ThFe3Al2 (Cmmm) was studied in r²SCAN, where its density equals 7.58 g/cm³, its energy above competing phases equals 32 meV/atom, its cohesive energy equals 4.75 eV/atom and its states at Fermi level equals 0.71 per eV per atom.

intermetallic Sr2MgNi16 (R3m, #160) was studied in r²SCAN, where its density equals 7.61 g/cm³, its energy above competing phases equals 41 meV/atom, its cohesive energy equals 4.20 eV/atom and its states at Fermi level equals 0.98 per eV per atom.

Within r²SCAN, CaNiAlSi2 (I-4m2) is found to have a density of 3.683 g/cm³, a mean distance to the nearest neighbour of 2.540 Å, a lattice constant a of 3.979 Å, a lattice constant c of 10.36 Å and a mean distance from the Ni site to its 4 nearest neighbours of 2.429 Å.

Within r²SCAN+rVV10, amorphous Ge5Te59Se36 is found to have a density of 5.233 g/cm³, a mean coordination of 2.276, a mean bond length of 2.651 Å and a formation energy of 0.065 eV/atom.

niobium germanide (NbGe6) (P-1, #2) was studied in r²SCAN, where its density equals 6.19 g/cm³, its energy above competing phases equals 108 meV/atom and its states at Fermi level equals 0.14 per eV per atom.

scandium cobalt silicide (ScCoSi) (P4/nmm, #129) was studied in r²SCAN, where its density equals 4.86 g/cm³, its energy above competing phases equals 40 meV/atom, its cohesive energy equals 5.21 eV/atom and its states at Fermi level equals 0.52 per eV per atom.

intermetallic La3PdIn (Pm-3m, #221) was studied in r²SCAN, where its density equals 5.97 g/cm³, its energy above competing phases equals 278 meV/atom, its cohesive energy equals 4.01 eV/atom and its states at Fermi level equals 1.18 per eV per atom.

amorphous Ti51Al31Nb18 oxide was studied in r²SCAN+rVV10 (remark: a learned potential made the glass), where its density equals 3.91 g/cm³.

Within r²SCAN, D88 Zr5Si3 is found to have a density of 5.81 g/cm³, an energy above competing phases of 22 meV/atom, a cohesive energy of 6.17 eV/atom and a states at Fermi level of 0.37 per eV per atom. Measurements on Zr5Si3 (P63/mcm) find a density of 5.88 g/cm³ (hexagonal, theoretical density).

SrLa2Hg3 (P4/mmm) was studied in r²SCAN, where its density equals 8.842 g/cm³, its mean distance to the nearest neighbour equals 3.373 Å, its lattice constant a equals 3.923 Å, its lattice constant c equals 11.80 Å and its mean distance from the Sr site to its 8 nearest neighbours equals 3.485 Å.

Within r²SCAN+U, Ba2NiPtO6 (P-3m1) (remark: elastically unstable) is found to have a density of 7.25 g/cm³.

amorphous Co69Y24B7 was studied in r²SCAN (remark: a learned potential made the glass), where its density equals 6.86 g/cm³.

Ta0.38Nb0.3Zr0.22Y0.1O2.29 glass was studied in r²SCAN+rVV10 (remark: a learned potential made the glass), where its density equals 5.94 g/cm³.

Within r²SCAN, Mo3VHfScC6 (P-6c2, #188) is found to have a density of 8.31 g/cm³, an energy above competing phases of 26 meV/atom, a cohesive energy of 6.94 eV/atom and a states at Fermi level of 0.12 per eV per atom.

Ba2GeN (P21/c) was studied in r²SCAN+rVV10, where its density equals 5.12 g/cm³, its energy above competing phases equals 61 meV/atom and its cohesive energy equals 4.03 eV/atom.

Within r²SCAN+rVV10, lanthanum gallium oxide (La4Ga2O) (I4/mmm, #139) is found to have a density of 6.15 g/cm³, an energy above competing phases of 77 meV/atom, a cohesive energy of 4.93 eV/atom and a states at Fermi level of 0.63 per eV per atom.

Within r²SCAN+rVV10, intermetallic ScInSn (Cmcm, #63) is found to have a density of 6.74 g/cm³, an energy above competing phases of 12 meV/atom, a cohesive energy of 3.95 eV/atom and a states at Fermi level of 0.54 per eV per atom.

Within r²SCANh, barium cadmium sulfide (BaCd26S27) (Fm-3m, #225) is found to have a density of 5.86 g/cm³ and an energy above competing phases of 99 meV/atom.

Within r²SCAN+rVV10, dysprosium iron telluride (Dy6FeTe2) (P-62m, #189) is found to have a density of 9.06 g/cm³, an energy above competing phases of 2 meV/atom and a states at Fermi level of 0.72 per eV per atom.

Si0.64Mg0.24Al0.12O1.7 glass was studied in a learned potential, where its density equals 2.420 g/cm³, its number density equals 72.540 atoms/nm³ and its mean coordination of the cations equals 4.183.

Within r²SCAN, B2 CoTi is found to have a density of 6.65 g/cm³, an energy above competing phases of -78 meV/atom, a cohesive energy of 5.11 eV/atom and a states at Fermi level of 0.58 per eV per atom.

Within r²SCAN+rVV10, La0.53Hf0.47O1.735 glass (remark: a learned potential made the glass) is found to have a density of 7.44 g/cm³.

Within r²SCAN, intermetallic Gd3Ni2Pb (Pmmn, #59) is found to have a density of 9.24 g/cm³, an energy above competing phases of 81 meV/atom, a cohesive energy of 4.44 eV/atom and a states at Fermi level of 0.54 per eV per atom.

Within r²SCAN, palladium boride (Pd5B) (P21/c, #14) is found to have a density of 10.84 g/cm³, an energy above competing phases of -3 meV/atom, a cohesive energy of 4.66 eV/atom and a states at Fermi level of 0.31 per eV per atom.